Calculated properties

Calculations on LuIr₂BeB in I4mm with PBEsol, quasi-harmonic to first order, at constant pressure, with the electrons' part, if any yield a heat capacity at constant pressure at 300 K by PBEsol of 106.0 J/(mol K).

Calculations on KYPd₂P₂ in P6₃/mmc with a learned potential, harmonic, at constant volume, on a structure that the potential relaxed and DFT didn't yield a harmonic heat capacity at 298 K by a learned potential of 139.8 J/(mol K).

Calculations on ZrV₂O₆Br₂ in P3̄m1 with PBEsol, harmonic yield a ratio of the lowest phonon gap's upper edge to its lower (1 if there is no gap) by PBEsol of 1.12, a zero-point energy by PBEsol of 60.1 meV per atom, a vibrational entropy at 298 K by PBEsol of 285 J/(mol K) and a harmonic heat capacity at 298 K by PBEsol of 218 J/(mol K).

Calculations on chalcopyrite silver gallium sulfide (AgGaS2) with DFT (PBEsol) yield a lowest optical phonon at the zone centre (negative if imaginary) of 34.81 cm⁻¹, a mean linear thermal expansion coefficient at 300 K of 5.445 10⁻⁶/K, a mean Grüneisen parameter at 300 K of 0.656, a heat capacity at constant pressure at 300 K of 91.16 J/(mol K) and an entropy at 298.15 K of 136.08 J/(mol K). In the lab, it shows a linear thermal expansion coefficient of 3.33 10⁻⁶/K (chalcopyrite, 301 K, average over axes, X-ray powder diffraction), a heat capacity of 97.6 J/(mol K) (292 K) and a standard entropy of 145.1 J/(mol K) (298 K, EMF).

With PBEsol, quasi-harmonic to first order, at constant pressure, with the electrons' part, if any, we obtain for ErMg₃ in Fm3̄m a heat capacity at constant pressure at 300 K by PBEsol of 97.6 J/(mol K).

Calculations on NaBa₃SbO₆ in R3̄c (element: Sb) with r2SCAN, harmonic yield a ratio of the lowest phonon gap's upper edge to its lower (1 if there is no gap) by r2SCAN of 1.04, a zero-point energy by r2SCAN of 49.8 meV per atom, a vibrational entropy at 298 K by r2SCAN of 284 J/(mol K), a mean frequency of Sb's vibrations by r2SCAN of 234 cm⁻¹, a mean force constant of Sb by r2SCAN of 537 N/m and a root-mean-square displacement of Sb along one axis at 0 K by r2SCAN of 0.0296 Å.

With DFT (PBEsol), we obtain for cassiterite (tin dioxide) (SnO2) (at 1.5 gigapascals) an entropy at 298.15 K of 55.80 J/(mol K). Experimentally, SnO2 (tetragonal, P42/mnm) at ambient pressure has a standard entropy of 49.04 J/(mol K) (298 K).

Calculations on RbLa₂CuTeSe₂S in Cmcm (element: Cu) with a learned potential, harmonic, at constant volume, on a structure that the potential relaxed and DFT didn't yield a harmonic heat capacity at 298 K by a learned potential of 192.8 J/(mol K).